DFT results

formula & space group & functional & remark & result \\
\hline
Cu4Al3 & R-3, rhombohedral & r2SCAN & - & cell volume V (hexagonal axes, 42 atoms) 530.0 Å³; volume per atom 12.62 Å³ \\
WCo2Ni & I4/mmm, tetragonal & EAM (force field) & doubtful: it relaxed to a cell whose proportions differ from the given one's by over 8% & cell volume V 96.67 Å³; number of atoms in the cell 8; volume per atom 12.08 Å³ \\
kotulskite (PdTe) & P63/mmc & PBEsol & - & cell volume V (4 atoms) 84.04 Å³ \\
Co5Ni7 & Cmmm & MACE-MPA-0 (machine-learned potential) & - & cell volume V 263.0 Å³; number of formula units Z 2 \\
TaCu2 & P6/mmm, hexagonal & EAM (force field) & - & cell volume V 41.14 Å³; number of formula units Z 1 \\
triclinic CuWO4 & - & HSEsol & - & cell volume V (Z = 2) 130.8 Å³ \\
K3YMn2O6 & Pnnm, orthorhombic & PBE+U & - & cell volume V (Z = 2) 468.2 Å³ \\
Li2PbO2 & C2/c, monoclinic & r2SCAN & - & cell volume V 240.0 Å³; number of formula units Z 4; volume per atom 12.00 Å³ \\
Ti9N & C2/m, monoclinic & r2SCAN & - & cell volume V (20 atoms) 314.6 Å³ \\
WMo3Se2Te6 & P3m1 & rVV10 & - & cell volume V 302.7 Å³; number of atoms in the cell 12; volume per atom 25.22 Å³ \\
MnPt2CoB2 & Cm & PET-OMat-S (machine-learned potential) & - & cell volume V (Z = 2) 132.5 Å³; volume per atom 11.04 Å³ \\
ZrPd6In & Fm-3m, cubic & r2SCAN & - & cell volume V 510.7 Å³; number of formula units Z 4 \\
BaGaSi & P-6m2, hexagonal & HSE06 & - & cell volume V (3 atoms) 80.21 Å³ \\
BaPbHf2O6 & Pmm2 & PBE+U & - & cell volume V 147.9 Å³; number of atoms in the cell 10 \\
Bi4SiTe7 & P-3m1 & r2SCAN+D4 & - & cell volume V 404.3 Å³; number of atoms in the cell 12 \\
Ba4MgZr5O15 & Cmmm, orthorhombic & r2SCAN & - & cell volume V (Z = 2) 729.9 Å³ \\
BaSr4Ca & P4/mmm & SCAN+rVV10 & - & cell volume V (6 atoms) 324.5 Å³ \\
RbO & P63/mmc, hexagonal & LDA & - & cell volume V 149.8 Å³; number of atoms in the cell 8 \\
Cu3PTe4 & I-42m, tetragonal & MACE-MPA-0 (machine-learned potential) & - & cell volume V (16 atoms) 420.1 Å³ \\
KNbS2 & P-6m2, hexagonal & PET-MAD-S 1.6 (machine-learned potential) & - & cell volume V (4 atoms) 80.59 Å³; volume per atom 20.15 Å³ \\
M-YTaO4 & C2/c, monoclinic & MACE-MPA-0 (machine-learned potential) & - & cell volume V 303.9 Å³; number of atoms in the cell 24 \\
NbNi2As3 & P-6m2, hexagonal & r2SCAN+rVV10 & - & cell volume V (Z = 1) 90.42 Å³ \\
TiW8 & I4/mmm, tetragonal & r2SCAN & - & cell volume V (18 atoms) 285.5 Å³ \\
Ta2Rh2In & I4/mmm, tetragonal & r2SCAN & - & cell volume V 168.7 Å³; number of formula units Z 2 \\
ZnCdHg2SeS2Te & Pm, monoclinic & r2SCAN & - & cell volume V 217.1 Å³; number of formula units Z 1 \\
CdHg2ZnS4 & Cm, monoclinic & r2SCAN & - & cell volume V 385.3 Å³; number of formula units Z 2; volume per atom 24.08 Å³ \\
YCl3 & P63/m & r2SCAN+rVV10 & - & cell volume V (Z = 2) 188.0 Å³ \\
PbSiGe2 & P3m1 & PET-OMat-S (machine-learned potential) & - & cell volume V 327.5 Å³; number of formula units Z 3 \\
SnO2 & P6222, hexagonal & r2SCAN & doubtful & cell volume V 204.6 Å³; number of formula units Z 3 \\
YScZn2 & Fm-3m, cubic & r2SCAN & - & cell volume V 329.1 Å³; number of atoms in the cell 16 \\
Cd4Sn4SeS5Te2 & I4mm & r2SCAN & - & cell volume V 807.3 Å³; number of formula units Z 2 \\
Al4CN2O & I-42m & BLYP & - & cell volume V (Z = 2) 180.2 Å³ \\